TiMn2AlC2 (P63/mmc) / r2SCAN meta-GGA / real part of the dielectric constant at a wavelength of 633 nm: 9.0 / ε2 at 633 nm: 23
monoclinic Sc2Se (C2/m) / r2SCAN meta-GGA / real part of the dielectric constant at a wavelength of 633 nm: 4.2 / ε2 at 633 nm: 13
monoclinic NbHfS4 (P2/m) / r2SCAN+rVV10 / real part of the dielectric constant at a wavelength of 633 nm: 8.8 / ε2 at 633 nm: 8.5
LaNi2Cu (R-3m) / r2SCAN meta-GGA / real part of the dielectric constant at a wavelength of 633 nm: -2.5 / ε2 at 633 nm: 18
VCo2Al3 (P4/mmm) / r2SCAN meta-GGA / real part of the dielectric constant at a wavelength of 633 nm: -0.14 / ε2 at 633 nm: 26
trigonal Pa2ThO6 (P-3m1) / r2SCAN meta-GGA / real part of the dielectric constant at a wavelength of 633 nm: 1.3 / ε2 at 633 nm: 1.7
tetragonal Zr2SiAsTe2 (P-4m2) / r2SCAN+rVV10 / real part of the dielectric constant at a wavelength of 633 nm: 13 / ε2 at 633 nm: 12
cubic InZn2Ca (Fm-3m) / r2SCAN meta-GGA / real part of the dielectric constant at a wavelength of 633 nm: -24 / ε2 at 633 nm: 19